At the AMSET (r²SCAN's bands fitted to HSE06's, with spin-orbit coupling) level, AlTe (space group P63/mmc) (temperature: 300, bands: hse06, carriers: electrons, doping: 19) shows an electron mobility at 300 K (AMSET) of 182 cm² V⁻¹ s⁻¹, an electron mobility μe at 300 K along the second-highest-mobility axis (AMSET) of 204 cm² V⁻¹ s⁻¹, a relative contribution of polar optical phonons to electron scattering in the pure crystal at 300 K of 79 %, an intrinsic electron–polar-phonon scattering rate at 300 K of 17.9 per ps, an AMSET-calculated mobility at 300 K for an electron concentration of 10¹⁹ cm⁻³ of 116 cm² V⁻¹ s⁻¹ and an electrical conductivity at an electron concentration of 10¹⁹ cm⁻³ and 300 K (AMSET) of 186 S/cm.
At the AMSET without the carriers' screening of phonons (r²SCAN's bands fitted to HSE06's, without spin-orbit coupling) level, SnGeTe2 (space group R3m) (temperature: 300, bands: hse06, carriers: electrons, doping: 19) shows an electron mobility at 300 K (AMSET) of 533 cm² V⁻¹ s⁻¹, an electron mobility μe at 300 K along the second-highest-mobility axis (AMSET) of 435 cm² V⁻¹ s⁻¹, a relative contribution of polar optical phonons to electron scattering in the pure crystal at 300 K of 79 %, an intrinsic electron–polar-phonon scattering rate at 300 K of 14.1 per ps, an AMSET-calculated mobility at 300 K for an electron concentration of 10¹⁹ cm⁻³ of 490 cm² V⁻¹ s⁻¹ and an electrical conductivity at an electron concentration of 10¹⁹ cm⁻³ and 300 K (AMSET) of 785 S/cm.